DFT results

[r2SCAN] triclinic Ga2Au6Cu3 (space group P-1, triclinic): plasma frequency = 6.71 eV, rms Fermi velocity = 9.98 ×10⁵ m/s, resistivity times mean free path = 11.3 ×10⁻¹⁶ Ω m², lowest plasma frequency = 5.97 eV, highest plasma frequency = 7.16 eV, resistivity times mean free path along best axis = 10.0 ×10⁻¹⁶ Ω m²